{"compound": "Zr2InN MAX phase(10-10) surface", "method": "r²SCAN", "remark": "on (10−10)", "kinetic barrier to dissociative adsorption of H2 gas with the r2SCAN meta-GGA [eV]": 0}